{"compound": "CuSnSbSe3", "space_group": "P21/m", "method": "SevenNet-0 (machine-learned potential)", "remark": "doubtful: it relaxed to a cell whose proportions differ from the given one's by over 8%", "volume of the conventional unit cell (12 atoms) [Å³]": 312.2}
{"compound": "Ti2Zr3Al", "space_group": "P4/mmm, tetragonal", "method": "r²SCAN", "volume of the conventional unit cell (6 atoms) [Å³]": 120.4}
{"compound": "CaSr3N2H2", "space_group": "R-3m, rhombohedral", "method": "HSE06", "volume of the conventional unit cell (hexagonal axes) [Å³]": 904.7, "number of formula units Z": 6}
{"compound": "Mn2FePt9", "space_group": "P4/mmm", "method": "r²SCAN", "volume of the conventional unit cell (12 atoms) [Å³]": 178.3}
{"compound": "YCoAl5", "space_group": "P4/mmm", "method": "r²SCAN", "volume of the conventional unit cell [Å³]": 119.2, "number of formula units Z": 1}
{"compound": "thortveitite-type Cd2As2O7", "space_group": "C2/m", "method": "PBE", "volume of the conventional unit cell (22 atoms) [Å³]": 315.9, "volume per atom [Å³]": 14.36}
{"compound": "Sn2O5S", "space_group": "P-421c, tetragonal", "method": "r²SCAN", "volume of the conventional unit cell [Å³]": 1082, "number of formula units Z": 8}
{"compound": "AuNbSe4", "space_group": "P21/c", "method": "r2SCAN+rVV10", "volume of the conventional unit cell [Å³]": 539.0, "number of atoms in the cell": 24}
{"compound": "ZrGaS", "space_group": "P4/nmm, tetragonal", "method": "r2SCAN+rVV10", "volume of the conventional unit cell (6 atoms) [Å³]": 106.5}
{"compound": "MoTaSe2Te2", "space_group": "P-6m2, hexagonal", "method": "rev-vdW-DF2", "volume of the conventional unit cell [Å³]": 141.4, "number of atoms in the cell": 6, "volume per atom [Å³]": 23.57}
{"compound": "Y8GeSb3Te4", "space_group": "R-3m", "method": "r2SCAN+rVV10", "volume of the conventional unit cell (hexagonal axes, Z = 3) [Å³]": 1384}
{"compound": "BaTaO5H3", "space_group": "P1, triclinic", "method": "r2SCAN+rVV10", "volume of the conventional unit cell (10 atoms) [Å³]": 107.9, "volume per atom [Å³]": 10.79}
{"compound": "BeCaF4", "space_group": "I41/a, tetragonal", "method": "HSE06", "volume of the conventional unit cell (24 atoms) [Å³]": 263.9, "volume per atom [Å³]": 11.00}
{"compound": "CdFe4P4S", "space_group": "I4/mmm", "method": "PBEsol", "volume of the conventional unit cell (20 atoms) [Å³]": 342.6, "volume per atom [Å³]": 17.13}
{"compound": "Sc2Se2Te", "space_group": "Immm, orthorhombic", "method": "PBEsol", "volume of the conventional unit cell [Å³]": 258.0, "number of atoms in the cell": 10}
{"compound": "Ge5Si3", "space_group": "P-4m2, tetragonal", "method": "WC", "volume of the conventional unit cell [Å³]": 177.6, "number of formula units Z": 1}
{"compound": "AlMgNa2F7", "space_group": "Imma, orthorhombic", "method": "r²SCAN", "volume of the conventional unit cell (44 atoms) [Å³]": 511.7, "volume per atom [Å³]": 11.63}
{"compound": "Al3AcS6", "space_group": "R3, rhombohedral", "method": "r²SCAN", "volume of the conventional unit cell (hexagonal axes, 30 atoms) [Å³]": 672.6, "volume per atom [Å³]": 22.42}
{"compound": "Pd5Co2Fe", "space_group": "Cmmm, orthorhombic", "method": "PBEsol", "volume of the conventional unit cell [Å³]": 213.6, "number of formula units Z": 2}
{"compound": "Ni4YSi", "space_group": "Cmmm, orthorhombic", "method": "r²SCAN", "volume of the conventional unit cell (Z = 2) [Å³]": 159.6}
{"compound": "GaNaH", "space_group": "R-3m, rhombohedral", "method": "MACE-MPA-0 (machine-learned potential)", "volume of the conventional unit cell (hexagonal axes, Z = 6) [Å³]": 309.9}
{"compound": "AgAs2", "space_group": "P21/c, monoclinic", "method": "HSE06", "volume of the conventional unit cell (Z = 4) [Å³]": 276.1}
{"compound": "CaNiGe2", "space_group": "Cmcm", "method": "r2SCAN+rVV10", "volume of the conventional unit cell (16 atoms) [Å³]": 288.0}
{"compound": "YOBr", "space_group": "P4/nmm", "method": "r²SCAN", "volume of the conventional unit cell [Å³]": 126.6, "number of atoms in the cell": 6, "volume per atom [Å³]": 21.10}